At the r²SCAN+rVV10 with HSE06 band edges level, Sr₃P₄(010) (Fdd2)/BaWO₄(101) (I4₁/a), coincidence cell 2 shows a VBM of Sr₃P₄ relative to BaWO₄ of 3.83 eV and a CBM of Sr₃P₄ relative to BaWO₄ of -0.885 eV.
At the r²SCAN+rVV10 with HSE06 band edges level, InSe(0001) (R3m)/ScAlN₂(010) (Pmc2₁) [wurtzite (10-10)] shows a VBM of InSe relative to ScAlN₂ of -0.48 eV and a CBM of InSe relative to ScAlN₂ of -3.57 eV.
According to r²SCAN+rVV10 with HSE06 band edges, YCrO₃(100) (Pnma)/K₂S(110) (Fm3̄m) has a VBM of YCrO₃ relative to K₂S of -0.24 eV and a CBM of YCrO₃ relative to K₂S of 0.84 eV.
At the r²SCAN+rVV10 with HSE06 band edges level, Fddd Sc2Se3(001) on Fm-3m NaI(100), fit 2 shows a VBM of Sc₂Se₃ relative to NaI of 1.72 eV and a CBM of Sc₂Se₃ relative to NaI of -1.50 eV.